| formula | functional | unit-cell volume (Z = 1) [Å³] |
|---|---|---|
| L12 Fe$_3$Ge | PBE | 48.12 |